## ScIn₃N₄ (space group P3m1, #156)
PBEsol results
volume of the unit cell: 121.2 Å³
number of formula units Z: 1
volume per atom: 15.15 Å³

## ZnNiSi₂O₆ (space group C2/c, #15)
r²SCAN+U results
volume of the unit cell: 430.4 Å³
number of atoms in the cell: 40

## Ta2C (space group R-3m)
r²SCAN results
volume of the unit cell (hexagonal axes): 125.3 Å³
number of atoms in the cell: 9

## Y₃RuGe₂ (space group Pnma, #62)
PBEsol results
volume of the unit cell (Z = 4): 533.8 Å³
volume per atom: 22.24 Å³

## Ni₂MoO₅ (space group P1̄, #2)
r²SCAN+U results
volume of the unit cell (Z = 2): 170.7 Å³
volume per atom: 10.67 Å³

## Nb₂Co₂GaSb (space group I4̄2d, #122)
HSE06 results
volume of the unit cell (24 atoms): 384.8 Å³

## Ag₈Ru₈O₂₇ (space group C222, #21)
r²SCAN results
volume of the unit cell (86 atoms): 1030 Å³

## Ruddlesden-Popper Ba2SnO4 (space group I4/mmm)
HSE06 results
volume of the unit cell: 228.7 Å³
number of formula units Z: 2

## SrMgCl4 (space group Cmc21)
SevenNet-0 (machine-learned potential) results
volume of the unit cell: 622.6 Å³
number of formula units Z: 4

## CaMg₂Cd₂ (space group I4/mmm, #139)
r²SCAN results
volume of the unit cell (10 atoms): 256.0 Å³

## Hf₄NbRhBi₂ (space group I4/mcm, #140)
r²SCAN+rVV10 results
volume of the unit cell (32 atoms): 667.5 Å³

## In3Al (space group P-6m2)
PET-OMat-S (machine-learned potential) results
volume of the unit cell: 103.0 Å³
number of atoms in the cell: 4

## cubic strontium zirconate (space group Pm3̄m, #221)
r²SCAN results
volume of the unit cell (5 atoms): 71.35 Å³

## Zr₂Rh₂Ag (space group P4/mbm, #127)
r²SCAN+SOC results
volume of the unit cell: 181.5 Å³
number of atoms in the cell: 10

## YBiO2I2 (space group P4mm)
optB88-vdW results
volume of the unit cell: 148.5 Å³
number of atoms in the cell: 6

## Tm3Pt2Ga9 (space group Immm)
r²SCAN results
volume of the unit cell: 499.2 Å³
number of formula units Z: 2

## cadmium telluride (CdTe)
PET-MAD-S 1.6 (machine-learned potential) results
volume of the unit cell (Z = 4): 281.6 Å³
volume per atom: 35.20 Å³

## ZrTiClF₅ (space group I4mm, #107)
SevenNet-l3i5 (machine-learned potential) results
remark: not the ground state
volume of the unit cell: 302.9 Å³
number of formula units Z: 2

## HfScRu (space group Pmmm, #47)
PBEsol results
volume of the unit cell (12 atoms): 217.6 Å³

## strontium orthogermanate (Sr₂GeO₄) (space group I4/mmm, #139)
HSE06 results
volume of the unit cell (14 atoms): 180.9 Å³
volume per atom: 12.92 Å³

## CdZnBe₂Te₄ (space group I4̄2m, #121)
r²SCAN+rVV10 results
volume of the unit cell (16 atoms): 425.9 Å³

## AgTi3 (space group I4/mmm)
AM05 results
volume of the unit cell: 131.2 Å³
number of formula units Z: 2

## TiBrCl (space group Pmn2₁, #31)
r²SCAN+U+rVV10 results
volume of the unit cell: 303.6 Å³
number of atoms in the cell: 12
volume per atom: 25.30 Å³

## YFe₂B₂ (space group I4/mmm, #139)
r²SCAN results
volume of the unit cell: 119.2 Å³
number of atoms in the cell: 10